Compound; Space group; Theory; Result
MgZn5O6; P-4m2; rigid-ion Morse (force field); "unit cell volume (12 atoms) 140.8 Å³; volume per atom 11.73 Å³"
Sn₂Si₃C₃; Pm; PBEsol; "unit cell volume 119.3 Å³; number of formula units Z 1"
Ta₅Mo₄Pt; P4/mmm; EAM (force field); "unit cell volume 168.7 Å³; number of atoms in the cell 10"
Cd₃HgTe₄; P4̄m2; PBEsol; "unit cell volume 274.5 Å³; number of formula units Z 1"
CoPt₂Cu; R3m; r²SCAN; unit cell volume (hexagonal axes, 12 atoms) 163.5 Å³
TaPd₂; Immm; optB88-vdW; unit cell volume (Z = 2) 95.48 Å³
AlCu; P1̄; r²SCAN; "unit cell volume 136.7 Å³; number of atoms in the cell 10; volume per atom 13.67 Å³"
A15 trivanadium silicide; -; AM05; unit cell volume (8 atoms) 100.4 Å³
CuHS; Aem2; rev-vdW-DF2; "unit cell volume 185.3 Å³; number of formula units Z 4"
PtCu4Si; C2/m; r²SCAN; "unit cell volume 147.5 Å³; number of atoms in the cell 12; volume per atom 12.29 Å³"
Ba2TaSnO6; Fm-3m; PBE; unit cell volume (40 atoms) 623.3 Å³
NaSrCoH₄; I4̄m2; r²SCAN; "unit cell volume 182.1 Å³; number of formula units Z 2"
Li₂TiGeB₂O₈; I4̄; r²SCAN; "unit cell volume 579.0 Å³; number of atoms in the cell 56"
fcc nickel; -; PBE; "unit cell volume (4 atoms) 44.17 Å³; volume per atom 11.04 Å³"
La₂AgAu₃Si₄; C222; PBEsol; "unit cell volume 380.9 Å³; number of formula units Z 2; volume per atom 19.04 Å³"
Ta₅Ru₃; Cmmm; r²SCAN; "unit cell volume 258.3 Å³; number of formula units Z 2"
GeIrS; P2₁/c; PBE; "unit cell volume 203.4 Å³; number of atoms in the cell 12; volume per atom 16.95 Å³"
Al₃NP₂; P6₃mc; HSE06; unit cell volume (Z = 2) 201.3 Å³
MgLiSn; F4̄3m; PET-OMAD-S (machine-learned potential); "unit cell volume 257.7 Å³; number of formula units Z 4; volume per atom 21.48 Å³"
Pd₆In₅; P3m1; r²SCAN; "unit cell volume 199.6 Å³; number of formula units Z 1; volume per atom 18.15 Å³"
Sr2CuO2Br; R-3m; PBE; "unit cell volume (hexagonal axes) 410.9 Å³; number of atoms in the cell 18; volume per atom 22.83 Å³"
YGe3; Cmcm; r²SCAN; unit cell volume (16 atoms) 330.8 Å³
Pb₂HgS₂I₂; C2/m; rev-vdW-DF2; "unit cell volume 453.1 Å³; number of formula units Z 2"
ordered Sc₀.₅Ga₀.₅N; I4₁/amd; PBEsol; "unit cell volume (16 atoms) 167.2 Å³; volume per atom 10.45 Å³"